We ran r2SCAN meta-GGA on Ba8Ta7ReO16N8 in P4mm, tetragonal and found that its shear modulus of elasticity is 90 GPa and its modulus of elasticity is 222 GPa. We ran r2SCAN meta-GGA on Mg14NiBi in P-6m2, hexagonal and found that its shear modulus of elasticity is 18.4 GPa, its modulus of elasticity is 48.5 GPa, its ν is 0.32, its D_calc is 2.92 g cm⁻³, its bulk modulus is 44.1 GPa and its universal anisotropic index is 0.11.